| Crystal | Space group | Case | Theory | Calculated band gap [eV] | expt. |
|---|---|---|---|---|---|
| SnSe | P63/mmc, no. 194 | - | hybrid DFT (HSE06) | 0.00 | SnSe (Pnma): band gap 0.9 eV (approximate) |
| ordered Mg0.25Cd0.75S0.75Se0.25 | P3m1, no. 156 | under 2 GPa | hybrid DFT (HSE06) | 2.08 | - |
| SiTe | Pnma, no. 62 | - | HSE06+D3 | 0.30 | SiTe (amorphous): optical gap 1.24 eV (mobility edge to mobility edge transition, pump-probe reflectivity) |
| Sr2PdPtH8 | C2/m, no. 12 | - | DFT (PBEsol) | 1.31 | - |